First-principles data

With r²SCAN shifted to the HSE06 gap + SOC, we obtain for Fr3Pb2F7 in I4/mmm, No. 139 a n_∞ of 1.71, a high-frequency dielectric constant of 2.94, a refractive index at 589 nm of 1.76, a long-wavelength birefringence of 0.008, a birefringence at 589 nm of 0.016 and an Abbe's number of 22.